First-principles data

r²SCAN predicts that In4WO5 (C2/m, monoclinic) has a net moment of 0.00 μB/formula unit.
r²SCAN gives ScZnPO (R-3m) a net moment of 0.00 μB/formula unit.
r²SCAN+rVV10 gives RaBeSe2 (P21/c, monoclinic) a net moment of 0.00 μB/formula unit.
r²SCAN+U predicts that La3Ni2IrO9 (C2/c, monoclinic) (remark: the magnetic order is undecided) has a net moment of 2.00 μB/formula unit.